Calculations on Y<sub>2</sub>MoO<sub>5</sub> (yttrium molybdenum oxide) [Pnma] with r2SCAN+U (on a learned potential's structures, which DFT didn't relax again where its forces were small, with any size correction from that potential's own relaxations) yield an activation barrier for interstitial hydrogen migration in three dimensions of 1.275 eV.